First-principles data

1. cubic Ca3Ge12Ir4Mg (space group Pm-3n): r²SCAN volumetric mass density 8.07 g cm⁻³, E_coh 4.59 eV/atom, density of states at the Fermi energy 0.291 per eV per atom
2. V6WAl (space group Amm2): r²SCAN volumetric mass density 7.79 g cm⁻³
3. orthorhombic GaLiTe2 (space group Pna2_1): r²SCAN volumetric mass density 4.57 g cm⁻³, decomposition energy (negative if stable) -26 meV atom⁻¹, E_coh 2.98 eV/atom
4. amorphous 30.5Al2O3–22.1B2O3–39.7SiO2–7.6ZrO2 (mol%): r²SCAN+rVV10 (remark: a learned potential made the glass) gravimetric density 2.643 g cm⁻³, Young's modulus of elasticity 77.635 GPa, mean coordination of the cations 4.004, avg. bond length 1.679 Å, formation energy -2.946 eV/atom
5. amorphous Si62Zr22Al16 oxynitride with 25% N: r²SCAN+rVV10 (remark: a learned potential made the glass) gravimetric density 3.310 g cm⁻³, Young's modulus of elasticity 119.957 GPa, mean coordination of the cations 4.464, avg. bond length 1.827 Å, formation energy -2.592 eV/atom
6. orthorhombic GaSi3 (space group Cmce): r²SCAN volumetric mass density 3.17 g cm⁻³, decomposition energy (negative if stable) 30 meV atom⁻¹, E_coh 4.18 eV/atom, density of states at the Fermi energy 0.11 per eV per atom
7. amorphous As20Sb20Te60: a learned potential specific mass 5.794 g cm⁻³, total atomic number density 30.106 atoms/nm³, average CN 2.893
8. La4In2O9 (space group P21/c): r²SCAN volumetric mass density 5.84 g cm⁻³, decomposition energy (negative if stable) 84 meV atom⁻¹, E_coh 6.08 eV/atom
9. AlNb3O6 (space group R-3): r²SCAN volumetric mass density 5.31 g cm⁻³, E_coh 6.71 eV/atom, density of states at the Fermi energy 0.088 per eV per atom
10. tetragonal Hf3Tc4Zn (space group P4/mmm): r²SCAN volumetric mass density 12.46 g cm⁻³, E_coh 6.02 eV/atom, density of states at the Fermi energy 0.627 per eV per atom
11. trigonal CoCuMgNiSe4 (space group P3m1): r²SCAN+rVV10 volumetric mass density 5.67 g cm⁻³, decomposition energy (negative if stable) 72 meV atom⁻¹, E_coh 3.88 eV/atom, density of states at the Fermi energy 0.25 per eV per atom
12. trigonal Al3C (space group P-3m1): r²SCAN volumetric mass density 2.70 g cm⁻³, decomposition energy (negative if stable) 206 meV atom⁻¹, E_coh 4.52 eV/atom, density of states at the Fermi energy 0.22 per eV per atom